DFT results

## orthorhombic V2ZnN in Cmcm, #63
PBEsol results
total magnetic moment per atom: 0.00 μB/atom

## perovskite GdVO3
PBEsol+U results
high-frequency dielectric constant: 6.84
ionic permittivity: 13.3
optical index n: 2.62
n_max − n_min: 0.128
normal-incidence reflectivity from ε∞: 0.200
electronic polarizability: 8.94 Å³ per formula unit

## tetragonal Sr2Pt4AlSi3 in P-4m2, #115
r2SCAN results
average volume per atom: 18.6 Å3/atom

## hexagonal TaB2 (10-11)/monoclinic CuAl (11-2) stack
r2SCAN+rVV10 results
ideal work of separation (W_sep): 2.66 J m⁻²
minimum distance across the interface d_min: 2.05 Å
V_CPD: 0.110 eV